Computed values

## NiWO4 [P2/c]
Boltzmann equation in r2SCAN results
remark: without scattering by spins
ratio of the best direction's lattice thermal conductivity to the worst's at 300 K by the Boltzmann equation in r2SCAN: 1.73
lattice thermal conductivity in its worst direction at 300 K by the Boltzmann equation in r2SCAN: 7.06 W/(m K)
mean lattice thermal conductivity in r2SCAN at 300 K: 9.28 W/(m K)

## tetragonal SiS2 [I-42d]
Boltzmann equation in r2SCAN results
ratio of the best direction's lattice thermal conductivity to the worst's at 300 K by the Boltzmann equation in r2SCAN: 1.23
lattice thermal conductivity in its worst direction at 300 K by the Boltzmann equation in r2SCAN: 13.50 W/(m K)
mean width of the phonons, as a share of their frequency, in r2SCAN at 300 K: 0.5 %
mean lattice thermal conductivity at 300 K by the Boltzmann equation in r2SCAN: 14.52 W/(m K)